Calculated properties

crystal; space group; system; functional; remark; result
TiSTe; P2/m; -; r2SCAN+rVV10; -; "lattice parameter a 6.221 angstrom; lattice parameter b 3.491 angstrom; cell parameter along the c axis 6.505 angstrom; ρ 4.903 g/cc; average distance from each atom to its closest neighbor 2.536 angstrom; lattice parameter β (conventional cell) 95.67 deg"
Sc₃P₂; Pnma; -; r²SCAN; -; density of states at the Fermi energy 0.70 per eV per atom
CaAuBi; P6₃mc; -; r2SCAN+rVV10; -; "optical reflectivity R at 450 nm 57 %; optical reflectivity R at 550 nm 51 %; optical reflectivity R at 633 nm 50 %; optical reflectivity R at 650 nm 50 %"
Sr₃Sc₂MoO₉; C2/m; -; HSE; -; "electronic part of the relative permittivity (εel) 4.41; RI 2.10; birefringence δ 0.021; normal-incidence reflectivity from ε∞ 0.126; electronic polarizability 24.8 Å³ per formula unit"
B in place of Ge or Si at the interface of SiO2 on Si0.75Ge0.25(001); -; 1.66×10¹⁴ per cm²; HSE; "an idealized interface; this method failed its lab check"; dopant energy at the interface relative to that in bulk Si₀.₇₅Ge₀.₂₅ -0.40 eV
CdZn₅O₆; P3m1; -; GGA-PBEsol; -; "lowest optical phonon frequency at Γ (imaginary shown as negative) 34.96 cm^-1; lattice thermal conductivity at room temperature, averaged over x, y and z 13.26 W/m-K; κL perpendicular to c at room temperature 16.58 W/m-K; average lattice thermal conductivity of the isotopically pure crystal at room temperature 14.22 W/m-K"
As8Te9; R-3m; -; r2SCAN+rVV10; -; "elastic tensor component C11 101 GPa; elastic tensor component C12 28.0 GPa; elastic tensor component C13 23.3 GPa; elastic tensor component C33 37.5 GPa; elastic tensor component C44 21.8 GPa; elastic tensor component C14 -11.8 GPa"
4H-SiC; P6₃mc; C on the Si site next to a C self-interstitial; HSE; -; "complex binding energy for Fermi level at the valence band maximum (isolated defects minus complex) 3.83 eV; complex binding energy for Fermi level in the middle of the gap (isolated defects minus complex) 3.66 eV; complex binding energy for Fermi level at the conduction band minimum (isolated defects minus complex) 3.11 eV; complex binding energy for neutral defects (isolated defects minus complex) 3.61 eV"
MgSi₁₀C₁₀ (0001); P3m1; -; r²SCAN; -; γ_surf 1.1 J/m2
BiOF; P21/c; -; r²SCAN; -; "electron effective mass at 13° from [101] 0.54 m_0; b-axis electron effective mass 0.87 m_0; electron effective mass at 12° from [101̄] 1.8 m_0"
zinc-blende GaN; F4̄3m; -; r²SCAN; -; "average phonon frequency of the Ga atoms 243 cm^-1; average phonon frequency of the N atoms 601 cm^-1"
Sc₆AlN₇; I4/mmm; at 6 GPa; r²SCAN; -; cell volume per atom 11 Å³/atom
RbNdTa₂O₇; P4/mmm; hole carriers; r2SCAN+SOC; -; "thermopower at 600 K for a doping level of 1e+18 cm⁻³ 778 μV K⁻¹; thermopower at 600 K for a doping level of 1e+19 cm⁻³ 580 μV K⁻¹; thermopower at 600 K for a doping level of 1e+20 cm⁻³ 382 μV K⁻¹; thermopower at 600 K for a doping level of 1e+21 cm⁻³ 196 μV K⁻¹"
Ag₂HgSiSe₃S; Cm; -; r2SCAN+rVV10; -; "effective mass of holes in the b direction 0.59 m_0; effective mass of holes at 14° to the a-axis 0.70 m_0; hole eff. mass (14° from ab-plane normal) 3.1 m_0"
KLaO2; R-3m; -; r2SCANh, of the electrons alone, at long wavelengths; -; "birefringence δ 0.176; RI 1.828"
CsAgAsCl₆; C2; [001] axis strained uniaxially by +1%; r²SCAN; -; lowest optical phonon frequency at Γ (imaginary shown as negative) 24.70 cm^-1